DFT results

compound & symmetry & system & functional & remark & result & experiment \\
\hline
MgZr$_{2}$O$_{5}$ & Cmcm & - & HSE06+BSE & - & E$_{b}$^exc of the direct-exciton ground state 0.858 eV; energy of the first bright exciton 5.432 eV; refractive index at 589 nm including excitonic effects 2.017 & - \\
Ag$_{7}$Sn & Fm-3m & - & N12 & - & average DOS within approximately ±0.2 eV of the Fermi level 0.250 states/eV per atom & - \\
PmScS$_{3}$ & Pnma & - & DFT-r2SCAN & 4f levels left out & energy above the convex hull 0.0 meV/atom; calculated density 4.31 g/cm³ & - \\
ZrMnZn$_{4}$ & F-43m & neutral manganese-site vacancy, supercell of 24 atoms & DFT-HSE06 & - & average DOS within approximately ±0.4 eV of the Fermi level 0.453 states/eV per atom; spin polarisation near the Fermi level -21.69 %; largest local magnetic moment (spin contribution) 4.071 Bohr magnetons & - \\
LiBaCuTe2 & Fddd & (102) surface & DFT-r2SCAN & - & E$_{surf}$ 0.34 J m-2 & - \\
AcSAt & R-3m & - & r2SCAN shifted to the HSE06 gap + SOC & - & index of refraction at 589 nm for light polarized perpendicular to the c-axis 2.36; n$_{c}$(589 nm) 2.32 & - \\
AcRuPN & P4/nmm & - & DFT-r2SCAN & - & plasma frequency 3.80 eV; rms band velocity at the Fermi level 5.94 ×10⁵ m/s; product of electrical resistivity ρ and carrier mean free path λ 20.6 ×10⁻¹⁶ Ω m²; minimum plasma frequency 3.56 eV; maximum plasma energy ħω_p 3.91 eV; electrical resistivity times electron mean free path (ρ·λ) for transport along the best axis 19.0 ×10⁻¹⁶ Ω m² & - \\
Y4C2SbS & P-6m2 & - & DFT-r2SCAN & - & Im ε$_{inter}$ at ħω = 0.5 eV 19; Im ε$_{inter}$ at ħω = 0.75 eV 11; Im ε$_{inter}$ at ħω = 1 eV 5.7; Im ε$_{inter}$ at ħω = 1.25 eV 9.8; Im ε$_{inter}$ at ħω = 1.5 eV 10; Im ε$_{inter}$ at ħω = 2 eV 8.2 & - \\
RbK2TlCl4 & P2/m & - & r2SCAN + SOC & - & hole-band spin splitting 0.00 meV; valence-band spin-splitting coefficient α 0.00 eV Å; energy separation of the spin-split conduction bands 0.00 meV; conduction-band spin-splitting coefficient α 0.00 eV Å & - \\
orthorhombic Al$_{2}$Mo$_{3}$O$_{12}$ & - & carbon on the oxygen site, 8d site (0.02, 0.18, 0.42) & DFT-HSE06 & further charges may be stable & charge-state transition level (4+/3+) referenced to the VBM 0.77 eV; charge-state transition level (4+/3+) under the CBM 4.51 eV; charge-state transition level (3+/2+) referenced to the VBM 1.79 eV; charge-state transition level (3+/2+) under the CBM 3.50 eV; charge-state transition level (2+/+) referenced to the VBM 2.08 eV; charge-state transition level (2+/+) under the CBM 3.20 eV & - \\
Li2(UO2)3(P2O7)2 & P-1 & - & DFT-r2SCAN & - & mean Bader charge on lithium atoms 0.92 e; mean Bader charge on uranium atoms 3.13 e; mean Bader charge on phosphorus atoms 3.89 e; mean Bader charge on oxygen atoms -1.34 e & - \\
MnC18N5H16O4 & P-1 & - & r2SCAN+rVV10 & - & lowest zone-center optical phonon frequency (negative if imaginary) 41.79 cm^-1 & - \\
cubic HfPdSn(110)/cubic CaF$_{2}$(110) & - & - & r2SCAN+rVV10 with HSE06 band edges & - & valence band offset of HfPdSn with respect to CaF$_{2}$ 6.77 eV; conduction band offset of HfPdSn with respect to CaF$_{2}$ -2.14 eV & - \\
Ca2LaYZn2 & Pm & - & vdW-DF3-opt2 & - & average DOS within approximately ±0.4 eV of the Fermi level 1.033 states/eV per atom & - \\
K$_{2}$CdZrO$_{4}$ & I-4 & using the K$_{2}$CdTiO$_{4}$ cell parameters & DFT-r2SCAN & - & lowest zone-center optical phonon frequency (negative if imaginary) 103.4 cm^-1; average high-frequency dielectric constant 3.159; polarization-averaged long-wavelength refractive index 1.777; birefringence Δn (n$_{e}$ − n$_{o}$) -0.046 & - \\
Mg3NiCu2 & Cmmm & - & DFT-r2SCAN & - & elastic constant C$_{44}$ 70.4 GPa; elastic constant C$_{55}$ 70.6 GPa; elastic constant C$_{66}$ 11.9 GPa & - \\
LaAgCu$_{2}$F$_{8}$ & I-4 & - & r2SCAN+U & - & nearest-neighbour bond length d(Cu–F) 1.89 Å; nearest-neighbour bond length d(La–F) 2.40 Å; nearest-neighbour bond length d(Ag–F) 2.51 Å & - \\
Bi$_{2}$MgZrO$_{6}$ & R3 & - & DFT-r2SCAN & - & spontaneous electric polarisation (P$_{s}$) 107 μC/cm2; switching energy barrier ΔE (upper limit) 152 meV/atom; upper limit on the depth of the polar energy well 38.8 meV/atom; intrinsic coercive field E$_{c}$ (upper bound) 51.2 MV/cm; energy of the nonpolar reference structure relative to the polar phase 38.8 meV/atom & - \\
Y$_{3}$SbO$_{7}$ & Cmcm & - & DFT-r2SCAN & - & compression modulus 170 GPa & - \\
La$_{8}$GaAl$_{2}$ & C2/m & - & DFT-r2SCAN & - & elastic constant C$_{44}$ 27.9 GPa; elastic constant C$_{55}$ 7.9 GPa; elastic constant C$_{66}$ 17.6 GPa; elastic constant C$_{15}$ -2.1 GPa; elastic constant C$_{25}$ 0.5 GPa; elastic constant C$_{35}$ 3.8 GPa & - \\
Mg4ZnSe5 & R3m & Al on Mg's site, site 3a at 0 0 0.4 & DFT-HSE06 & - & charge-state transition level (+/0) referenced to the VBM 2.99 eV; charge-state transition level (+/0) under the CBM 0.05 eV & - \\
Cd2Si2P3As & C2 & - & DFT-PBEsol & - & compression modulus 79 GPa & - \\
Ni$_{3}$NbO$_{6}$ & C2 & - & r2SCAN+U & - & calculated density 5.39 g/cm³; ΔE vs. competing phases 147 meV/atom & - \\
Ba$_{2}$CaP$_{2}$ & P2$_{1}$/c & - & r2SCAN + SOC & - & intrinsic thermopower at 900 K -694 uV/K & - \\
CsMoO$_{3}$(IO$_{3}$) & Pna2$_{1}$ & - & DFT-r2SCAN & - & wavenumber of the most intense infrared band 597 cm^-1; integrated IR intensity (strongest peak) 1909 km/mol; total IR intensity 8023 km/mol; highest polar LO phonon frequency 969 cm^-1 & - \\
Ba$_{5}$ScTi$_{4}$O$_{15}$ & Cm & - & DFT-r2SCAN & - & magnetic polarization J 0.034 T; degree of spin polarisation at the Fermi energy -69 % & - \\
AgNO3 & R-3c & - & DFT-r2SCAN & - & unit-cell edge length a 5.157 Å; cell parameter along the c axis 17.04 Å; calculated density 4.312 g/cm³; avg. NN distance r$_{NN}$ 1.494 Å; minimum first-shell coordination distance d$_{min}$ of O 1.257 Å; first-shell O bond distance (max.) 1.257 Å & a = 5.203, c = 17.045 Å (calcite type (NaNO3 structure), hexagonal cell, 437 K); AgNO3 (orthorhombic, Pbca): density 4352 kg/m³, or 4.352 g/cm³ (293 K) \\
ScRhPdCu & Pmmm & - & DFT-r2SCAN & - & average interband dielectric loss factor ε″ over the 800–2500 nm band 17 & - \\
Hf2ON2 & Cc & - & DFT-r2SCAN & - & principal EFG component V$_{zz}$ at the O site -2.10 ×10²¹ V/m²; EFG asymmetry (O) 0.53; modulus of the oxygen nuclear quadrupole coupling e²Qq/h 1.30 MHz; highest-frequency O NQR line 0.372 MHz & - \\
Cu2CdGeSe4 & Pc & electrons & HSE06 + SOC & - & 600 K Seebeck coefficient when doped to 1e+18 carriers per cubic centimeter -304 uV/K; 600 K Seebeck coefficient when doped to 1e+19 carriers per cubic centimeter -135 uV/K; 600 K Seebeck coefficient when doped to 1e+20 carriers per cubic centimeter -69 uV/K & - \\
MnWC$_{2}$ & P6$_{3}$/mmc & using the MnWN$_{2}$ cell parameters & HSE03 & - & net spin moment 0.75 μB per atom & - \\
ZrGaZn$_{2}$ & I4/mmm & using the ZrGaAl$_{2}$ cell parameters & DFT-PBEsol & - & average DOS within approximately ±0.2 eV of the Fermi level 0.749 states/eV per atom; average Fermi velocity 4.494 10⁵ m/s & - \\